crystal & space group & system & method & remark & change in net magnetic moment [Bohr magnetons] \\
\hline
O$_{10}$SrV$_4$ & P$\bar{1}$ & point defect Vac$_{\mathrm{O}}^{0}$, 2i site at (0.08, 0.96, 0.84), O-rich conditions & r2SCAN+U & - & 2 \\
GePdS$_3$ & C2/m & point defect V$_{\mathrm{Ge}}^{0}$, Ge-rich regime & r2SCAN+rVV10 & ends as S on Ge's site beside a vacancy of S & 0.0 \\
CuGeLa$_3$S$_7$ & P6$_3$ & point defect V$_{\mathrm{Ge}}^{0}$, Ge-rich regime & DFT (r2SCAN) & - & 0.0 \\
NiO$_{11}$P$_4$ & P2$_1$/c & point defect V$_{\mathrm{O}}^{0}$, Wyckoff position 4e at (0.25, 0.07, 0.13), O-rich limit & r2SCAN+U & - & 0.0 \\
Ba$_3$O$_{26}$Si$_4$Ta$_6$ & P$\bar{6}$2m & point defect V$_{\mathrm{Si}}^{0}$, Si-rich regime & DFT (r2SCAN) & - & 0.0 \\
CaCs$_2$F$_4$ & I4/mmm & point defect V$_{\mathrm{Ca}}^{0}$, Ca-rich regime & DFT (r2SCAN) & - & 0.0 \\
cubic OSZr & - & point defect V$_{\mathrm{Zr}}^{0}$, Zr-rich regime & DFT (r2SCAN) & - & 0.0 \\
LuNiO$_3$ & P2$_1$/c & point defect V$_{\mathrm{Ni}}^{0}$, 2a site (0, 0, 0), Ni-rich conditions & r2SCAN+U & - & -4 \\
normal spinel Mg$_2$O$_4$Sn & - & point defect V$_{\mathrm{Sn}}^{0}$, Sn-rich regime & DFT (r2SCAN) & - & 0.0 \\